r²SCAN run on Hf₆Co₅Ni (space group Immm, no. 71) finished: ρ × λ (worst axis) = 20.2 ×10⁻¹⁶ Ω m², current spin polarisation P = 54 %